Computed values

[PBE+D3(BJ)] HfSnSe₄ (space group No. 10): unit cell volume (6 atoms) = 151.0 Å³
[SevenNet-l3i5 (machine-learned potential)] Au₃Ag₄ (space group No. 71): unit cell volume = 253.1 Å³, number of atoms in the cell = 14
[optB88-vdW] SnPb₂GeSe₄ (space group No. 123): unit cell volume = 228.0 Å³, number of formula units Z = 1
[MS2] MoPt2 (space group Fd-3m): unit cell volume (24 atoms) = 376.0 Å³
[GFN1-xTB (tight binding)] B₅P₂As₂Sb (space group No. 44): unit cell volume (20 atoms) = 264.9 Å³
[PBEsol] Sc₃Bi₂S (space group No. 71): unit cell volume = 276.5 Å³, number of atoms in the cell = 12
[TM] AgPN₂ (space group No. 122): unit cell volume = 175.4 Å³, number of atoms in the cell = 16
[r2SCAN] MgHfF₆ (space group No. 148): unit cell volume (hexagonal axes) = 359.5 Å³, number of formula units Z = 3
[r2SCAN+rVV10] YRh4Si2 (space group P42/mnm): unit cell volume = 213.5 Å³, number of atoms in the cell = 14, volume per atom = 15.25 Å³
[PET-OMAD-S (machine-learned potential)] CaBePH (space group No. 156): unit cell volume = 52.39 Å³, number of formula units Z = 1
[r2SCAN] MoP₂O₆(P₂O₇) (space group No. 19): unit cell volume = 945.4 Å³, number of formula units Z = 4
[r2SCAN] ZrTa₃C₄ (space group No. 65): unit cell volume (Z = 2) = 184.3 Å³, volume per atom = 11.52 Å³